crystal & symmetry & lab value & theory & result \\
\hline
Ru$_{2}$PrB$_{2}$ & Fddd, No. 70 & - & r2SCAN & D$_{calc}$ 8.11 g/cm³; signed distance to the hull of all other phases (positive above) -72 meV atom⁻¹; Fermi-level density of states 0.41 per eV per atom \\
Al$_{2}$Ru$_{2}$CaB & P4/mmm, No. 123 & - & r2SCAN & D$_{calc}$ 5.25 g/cm³; signed distance to the hull of all other phases (positive above) 23 meV atom⁻¹; Fermi-level density of states 0.36 per eV per atom \\
PtPdNiGe & Fmmm, No. 69 & - & r2SCAN & D$_{calc}$ 13.08 g/cm³; cohesive energy E$_{c}$ 4.91 eV/atom; Fermi-level density of states 0.23 per eV per atom \\
Na5Ag2F8 & Cmmm & - & r2SCAN & D$_{calc}$ 3.96 g/cm³; cohesive energy E$_{c}$ 3.59 eV/atom; Fermi-level density of states 0.055 per eV per atom \\
NiAsP & P2/m, No. 10 & - & r2SCAN & D$_{calc}$ 6.08 g/cm³; signed distance to the hull of all other phases (positive above) 34 meV atom⁻¹; cohesive energy E$_{c}$ 3.96 eV/atom; Fermi-level density of states 0.29 per eV per atom \\
Cr$_{2}$CuSe$_{3}$Br & Ima2, No. 46 & - & r2SCAN & D$_{calc}$ 5.52 g/cm³; signed distance to the hull of all other phases (positive above) 11 meV atom⁻¹; cohesive energy E$_{c}$ 3.58 eV/atom \\
Pb$_{2}$Tl$_{2}$S$_{3}$ & C2/c, No. 15 & - & r2SCAN+rVV10 & D$_{calc}$ 7.79 g/cm³; signed distance to the hull of all other phases (positive above) 41 meV atom⁻¹; cohesive energy E$_{c}$ 3.40 eV/atom \\
austenitic GaMnNi$_{2}$ & - & density 8.13 g/cm³ (single crystal) & r2SCAN & D$_{calc}$ 8.37 g/cm³; cohesive energy E$_{c}$ 4.22 eV/atom; Fermi-level density of states 0.813 per eV per atom \\
Cs2CdPdF6 & I4/mmm & - & r2SCAN & D$_{calc}$ 5.33 g/cm³; signed distance to the hull of all other phases (positive above) 34 meV atom⁻¹; cohesive energy E$_{c}$ 3.57 eV/atom \\
NaBePO4 & R3c & NaBePO4 (beryllonite, P21/c): density 2.84 g/cm³ (single crystal, pure material) & r2SCAN+rVV10 & D$_{calc}$ 2.09 g/cm³; cohesive energy E$_{c}$ 5.47 eV/atom \\
hexagonal Sb$_{2}$Te & P$\bar{3}$m1, No. 164 & - & r2SCAN+D4 & D$_{calc}$ 6.41 g/cm³; signed distance to the hull of all other phases (positive above) 7 meV atom⁻¹; Fermi-level density of states 0.05 per eV per atom \\
ThCr2Si2-type Pd$_{2}$SrSb$_{2}$ & - & - & r2SCAN & D$_{calc}$ 7.60 g/cm³; signed distance to the hull of all other phases (positive above) 12 meV atom⁻¹; cohesive energy E$_{c}$ 3.83 eV/atom; Fermi-level density of states 0.36 per eV per atom \\
VTaC$_{2}$ & R$\bar{3}$m, No. 166 & - & r2SCAN & D$_{calc}$ 10.48 g/cm³; signed distance to the hull of all other phases (positive above) 62 meV atom⁻¹; Fermi-level density of states 0.35 per eV per atom \\
HgV$_{2}$O$_{6}$ (mercury(II) metavanadate) & C2/m, No. 12 & - & PBEsol & D$_{calc}$ 5.23 g/cm³ \\
MgPbF$_{6}$ & R$\bar{3}$, No. 148 & - & r2SCAN+U & D$_{calc}$ 5.21 g/cm³; signed distance to the hull of all other phases (positive above) -46 meV atom⁻¹ \\
Au$_{3}$PtCs$_{4}$ & P$\bar{3}$m1, No. 164 & - & r2SCAN+rVV10 & D$_{calc}$ 7.29 g/cm³; signed distance to the hull of all other phases (positive above) 16 meV atom⁻¹; cohesive energy E$_{c}$ 2.86 eV/atom; Fermi-level density of states 0.40 per eV per atom \\